Simulation summary

Task: estimate the r2SCAN result for Sc₂AsSe (R3̄m, no. 166).
Answer: electrons per atom (filled shells, Se 4p) 4.8 and band centre from the Fermi level (filled shells, Se 4p) -4.88 eV

Q: What does HSE06 give for VIr (Pm3̄m, no. 221)?
A: The calculated band gap is 0.00 eV.

Q: What does r2SCAN+rVV10 give for amorphous Al₀.₅₉Si₀.₃₃Sr₀.₀₈O₁.₆₂₅ (remark: a learned potential made the glass; this method failed its lab check; its conductivities tend to be low)?
A: The Allen-Feldman thermal conductivity (100 K) is 0.467 W/(m K), the Allen-Feldman thermal conductivity (150 K) is 0.691 W/(m K), the Allen-Feldman thermal conductivity (200 K) is 0.857 W/(m K), the Allen-Feldman thermal conductivity (250 K) is 0.977 W/(m K), the Allen-Feldman thermal conductivity (400 K) is 1.18 W/(m K) and the Allen-Feldman thermal conductivity (500 K) is 1.25 W/(m K).

Task: estimate the r2SCAN result for BeZn₃Te₄ (Pm, no. 6).
Answer: energy of formation -0.52 eV per atom

Task: estimate the HSE06 result for Co₂B (I4/mcm, no. 140) (8 GPa).
Answer: lowest optical phonon at the zone centre (negative if imaginary) -517.5 cm⁻¹

Task: estimate the r2SCAN result for Rh₂CuSn₂ (Pmma, no. 51).
Answer: elastic constant (C11) 253 GPa, elastic constant (C12) 102 GPa, elastic constant (C13) 102 GPa, elastic constant (C22) 233 GPa, elastic constant (C23) 121 GPa and elastic constant (C33) 269 GPa

Q: What does r2SCAN give for Ca3PbF8 (Pm-3m)?
A: The hole mass (harmonic mean over directions) is 2.273 m_e, the highest zone-centre vibration of the computed cell is 397.1 cm⁻¹ and the energy of mixing from CaF2 and PbF2 in the Fm-3m structure is 19.95 meV/atom.

Task: estimate the r2SCAN+rVV10 result for orthorhombic SrZrO₃(010) on top of SrS(100).
Answer: work of separation 1.74 J/m², shortest distance across 2.59 Å and interface dipole -0.43 eV

Q: What does PBEsol give for CsKBrI (R3m) (+1% uniaxial strain along [0001])?
A: The energy relative to the unstrained cell is 0.138 meV/atom and the uniaxial stress, positive in tension is 0.100 GPa.

Q: What does HSE06+D3(BJ) give for AsSeCl (P3m1, no. 156)?
A: The mean electron mass is 0.27 electron masses.

Task: estimate the r2SCAN + spin-orbit coupling result for holes in Ca4Bi2O9 (P-3c1).
Answer: Seebeck coefficient at 300 K (doping 1e+18 per cm³) 703 μV/K, Seebeck coefficient at 300 K (doping 1e+19 per cm³) 505 μV/K and Seebeck coefficient at 300 K (doping 1e+20 per cm³) 307 μV/K

Task: estimate the r2SCAN result for PtCuAl₂ (I4̄m2, no. 119).
Answer: density 9.481 g/cm³, mean distance to the nearest neighbour 2.643 Å, lattice constant a 3.737 Å, lattice constant c 7.840 Å and mean distance from the Cu site to its 12 nearest neighbours 2.686 Å

Task: estimate the HSE06 + spin-orbit coupling result for electron transport in TaTe₄ (P4/mcc, no. 124).
Answer: highest power factor over relaxation time (300 K) 0.40 ×10¹⁰ W/(m K² s), highest power factor over relaxation time (600 K) 0.84 ×10¹⁰ W/(m K² s) and highest power factor over relaxation time (900 K) 1.4 ×10¹⁰ W/(m K² s)

Q: What does HSE06 give for InGa₂Se₂ (R3m, no. 160) (remark: without LO-TO splitting)?
A: The top optical phonon is 188 cm⁻¹.

Q: What does HSE06 give for Ba₃Sn₂As₄ (C2/c, no. 15)?
A: The calculated least direct gap is 1.11 eV, the calculated band gap with spin-orbit coupling is 1.04 eV and the calculated least direct gap with spin-orbit coupling is 1.08 eV.

Task: estimate the r2SCAN shifted to the HSE06 gap result for Na₃PO₃S (R3c, no. 161).
Answer: refractive index at 589 nm (across c) 1.66 and refractive index at 589 nm (along c) 1.76

Q: What does HSE06 give for FeCrO₂Cl₂ (Pmm2, no. 25)?
A: The calculated least direct gap is 2.74 eV.

Q: What does r2SCAN+rVV10 shifted to the HSE06 gap give for YAg₂Cl₅ (C2/c, no. 15)?
A: The onset of direct absorption at 1 per μm is 4.63 eV, the calculated onset above band gap is 0.42 eV, the onset of direct absorption at 10 per μm is 4.98 eV, the direct absorption at 589 nm is 0.00 per μm and the efficiency of an ideal solar cell 0.5 μm thick by direct absorption is 0.0 %.

Q: What does r2SCAN+U give for SrCaCrF₇ (Pnma, no. 62)?
A: The electron mass (along b) is 3.8 m_e and the electron mass (along c) is 18 m_e.

Task: estimate the HSE06 + spin-orbit coupling result for electron transport in BaAg₂GeS₄ (I4̄2m, no. 121).
Answer: Seebeck coefficient at 600 K (doping 1e+18 per cm³) -401 μV/K, Seebeck coefficient at 600 K (doping 1e+19 per cm³) -211 μV/K and Seebeck coefficient at 600 K (doping 1e+20 per cm³) -72 μV/K

Task: estimate the r2SCAN+rVV10 with HSE06 band edges result for N on Te's site in CdInSbTe (R3m).
Answer: transition level above valence band (0/-1) 0.03 eV and transition level below conduction band (0/-1) 0.78 eV

Q: What does r2SCAN + spin-orbit coupling give for holes in Cd3BeO4 (Pmn21) (remark: The undoped crystal's own electrons and holes change the coefficient by 10 μV/K or more up to 10¹⁹ per cm³ at 900 K, and the second set's often at heavier doping and lower temperature too. Those values, of which some even have their sign reversed, hang on the gap, and on giving electrons and holes the same relaxation time. r2SCAN usually makes a gap too narrow. HSE06 gives these bands a gap of 1.84 eV)?
A: The highest power factor over relaxation time (300 K) is 13 ×10¹⁰ W/(m K² s), the highest power factor over relaxation time (600 K) is 28 ×10¹⁰ W/(m K² s) and the highest power factor over relaxation time (900 K) is 34 ×10¹⁰ W/(m K² s).

Task: estimate the r2SCAN+rVV10 result for Cs3HgCd2Br9 (P-3m1).
Answer: mean Bader basin volume (Cs) 39.2 Å³, mean Bader basin volume (Hg) 20.3 Å³, mean Bader basin volume (Cd) 16.5 Å³ and mean Bader basin volume (Br) 36.9 Å³

Q: What does r2SCAN give for Au₃In₂Sn₂ (C2/m, no. 12)?
A: The energy of formation is -0.15 eV per atom.